We ran HISS+SOC on cubic CSe$_{2}$ (Pa$\bar{3}$, no. 205) (remark: doubtful: it includes the strain energy of another functional's geometry) and found that its structural energy difference relative to the P42/mnm form is -10.66 meV per atom.